DFT results

CuInSiTe4 (I-4, no. 82), p-type transport by HSE06 + spin-orbit coupling => highest power factor over relaxation time (with a coefficient of at least 100 microvolt per K, 300 K) 6.4 ×10¹⁰ W/(m K² s)
Cs2AgNbS4 (Fddd, no. 70), n-type carriers by HSE06 + spin-orbit coupling => highest power factor over relaxation time (300 K) 9.4 ×10¹⁰ W/(m K² s)
C16H8Cl2Cu2N4O2 (P-1, no. 2), n-type carriers by r²SCAN + spin-orbit coupling (remark: The undoped crystal's own electrons and holes change the coefficient by 10 μV/K or more up to 10¹⁹ per cm³ at 300 K, up to 10²⁰ at 600 K and up to 10²¹ at 900 K, and the second set's often at heavier doping and lower temperature too. Those values, of which some even have their sign reversed, hang on the gap, and on giving electrons and holes the same relaxation time. r2SCAN usually makes a gap too narrow. HSE06 gives these bands a gap of 0.80 eV; The electrons are so heavy that they may hop rather than move in bands, which the calculation assumes) => highest power factor over relaxation time (300 K) 2.7 ×10¹⁰ W/(m K² s), highest power factor over relaxation time (600 K) 1.6 ×10¹⁰ W/(m K² s), highest power factor over relaxation time (900 K) 0.063 ×10¹⁰ W/(m K² s)
Rb2C6O4Br2·2H2O (P2_1/c, no. 14), p-type transport by r²SCAN + spin-orbit coupling (remark: The undoped crystal's own electrons and holes change the coefficient by 10 μV/K or more up to 10¹⁸ per cm³ at 900 K, and the second set's often at heavier doping and lower temperature too. Those values hang on the gap, and on giving electrons and holes the same relaxation time. r2SCAN usually makes a gap too narrow. HSE06 gives these bands a gap of 2.29 eV) => highest power factor over relaxation time (300 K) 15 ×10¹⁰ W/(m K² s), highest power factor over relaxation time (600 K) 14 ×10¹⁰ W/(m K² s), highest power factor over relaxation time (900 K) 11 ×10¹⁰ W/(m K² s)
Sb2Se3 (antimony selenide) (Fdd2, no. 43), n-type carriers by r²SCAN + spin-orbit coupling (remark: The undoped crystal's own electrons and holes change the coefficient by 10 μV/K or more up to 10¹⁹ per cm³ at 600 K and up to 10²⁰ at 900 K, and the second set's often at heavier doping and lower temperature too. Those values hang on the gap, and on giving electrons and holes the same relaxation time. r2SCAN usually makes a gap too narrow. HSE06 gives these bands a gap of 0.39 eV) => highest power factor over relaxation time (with a coefficient of at least 100 microvolt per K, 300 K) 4.4 ×10¹⁰ W/(m K² s), highest power factor over relaxation time (with a coefficient of at least 100 microvolt per K, 600 K) 34 ×10¹⁰ W/(m K² s)
InSnTe (R-3m, no. 166), n-type carriers by r²SCAN + spin-orbit coupling (remark: The undoped crystal's own electrons and holes change the coefficient by 10 μV/K or more up to 10¹⁸ per cm³ at 300 K, up to 10¹⁸ at 600 K and up to 10¹⁹ at 900 K, and the second set's often at heavier doping and lower temperature too. Those values hang on the gap, and on giving electrons and holes the same relaxation time. r2SCAN usually makes a gap too narrow. HSE06 gives these bands a gap of 0.20 eV) => highest power factor over relaxation time (300 K) 11 ×10¹⁰ W/(m K² s), highest power factor over relaxation time (600 K) 30 ×10¹⁰ W/(m K² s), highest power factor over relaxation time (900 K) 49 ×10¹⁰ W/(m K² s)
WO2(SeO3) (Cc), holes by r²SCAN + spin-orbit coupling => highest power factor over relaxation time (300 K) 13 ×10¹⁰ W/(m K² s), highest power factor over relaxation time (600 K) 20 ×10¹⁰ W/(m K² s), highest power factor over relaxation time (900 K) 23 ×10¹⁰ W/(m K² s)
Ba2SrS3 (Immm, no. 71), n-type carriers by HSE06 + spin-orbit coupling => highest power factor over relaxation time (300 K) 10 ×10¹⁰ W/(m K² s), highest power factor over relaxation time (600 K) 28 ×10¹⁰ W/(m K² s), highest power factor over relaxation time (900 K) 49 ×10¹⁰ W/(m K² s)
Ba2SrGa2As4 (C2/m), holes by HSE06 + spin-orbit coupling => highest power factor over relaxation time (300 K) 8.2 ×10¹⁰ W/(m K² s), highest power factor over relaxation time (600 K) 24 ×10¹⁰ W/(m K² s), highest power factor over relaxation time (900 K) 35 ×10¹⁰ W/(m K² s)
cubic perovskite RbHgF3 (Pm-3m), holes by HSE06 + spin-orbit coupling => highest power factor over relaxation time (300 K) 35 ×10¹⁰ W/(m K² s), highest power factor over relaxation time (600 K) 64 ×10¹⁰ W/(m K² s), highest power factor over relaxation time (900 K) 90 ×10¹⁰ W/(m K² s)
Ag8SF6 (R-3, no. 148), p-type transport by r²SCAN + spin-orbit coupling (remark: The undoped crystal's own electrons and holes change the coefficient by 10 μV/K or more up to 10¹⁸ per cm³ at 300 K, up to 10²⁰ at 600 K and up to 10²⁰ at 900 K, and the second set's often at heavier doping and lower temperature too. Those values, of which some even have their sign reversed, hang on the gap, and on giving electrons and holes the same relaxation time. r2SCAN usually makes a gap too narrow. HSE06 gives these bands a gap of 1.08 eV) => highest power factor over relaxation time (300 K) 20 ×10¹⁰ W/(m K² s), highest power factor over relaxation time (600 K) 29 ×10¹⁰ W/(m K² s), highest power factor over relaxation time (900 K) 28 ×10¹⁰ W/(m K² s)
NaNdS2 (R-3m), electrons by r²SCAN + spin-orbit coupling => highest power factor over relaxation time (300 K) 12 ×10¹⁰ W/(m K² s), highest power factor over relaxation time (600 K) 33 ×10¹⁰ W/(m K² s), highest power factor over relaxation time (900 K) 59 ×10¹⁰ W/(m K² s)
RuSbP (Pmn2_1, no. 31), n-type carriers by r²SCAN + spin-orbit coupling (remark: The undoped crystal's own electrons and holes change the coefficient by 10 μV/K or more up to 10¹⁸ per cm³ at 300 K, up to 10²⁰ at 600 K and up to 10²⁰ at 900 K, and the second set's often at heavier doping and lower temperature too. Those values hang on the gap, and on giving electrons and holes the same relaxation time. r2SCAN usually makes a gap too narrow. HSE06 gives these bands a gap of 0.61 eV) => highest power factor over relaxation time (300 K) 8.9 ×10¹⁰ W/(m K² s), highest power factor over relaxation time (600 K) 27 ×10¹⁰ W/(m K² s), highest power factor over relaxation time (900 K) 51 ×10¹⁰ W/(m K² s)
Y3Ag3SnS8 (R-3m, no. 166), p-type transport by HSE06 + spin-orbit coupling => highest power factor over relaxation time (300 K) 22 ×10¹⁰ W/(m K² s), highest power factor over relaxation time (600 K) 41 ×10¹⁰ W/(m K² s), highest power factor over relaxation time (900 K) 60 ×10¹⁰ W/(m K² s)
CsCuZrSe3 (Cmcm), electrons by HSE06 + spin-orbit coupling => highest power factor over relaxation time (300 K) 21 ×10¹⁰ W/(m K² s), highest power factor over relaxation time (600 K) 40 ×10¹⁰ W/(m K² s), highest power factor over relaxation time (900 K) 52 ×10¹⁰ W/(m K² s)
AgInGa4Te8 (C2, no. 5), p-type transport by r²SCAN + spin-orbit coupling (remark: The undoped crystal's own electrons and holes change the coefficient by 10 μV/K or more up to 10¹⁸ per cm³ at 600 K and up to 10¹⁹ at 900 K, and the second set's often at heavier doping and lower temperature too. Those values, of which some even have their sign reversed, hang on the gap, and on giving electrons and holes the same relaxation time. r2SCAN usually makes a gap too narrow. HSE06 gives these bands a gap of 0.75 eV) => highest power factor over relaxation time (300 K) 6.7 ×10¹⁰ W/(m K² s), highest power factor over relaxation time (600 K) 17 ×10¹⁰ W/(m K² s), highest power factor over relaxation time (900 K) 24 ×10¹⁰ W/(m K² s)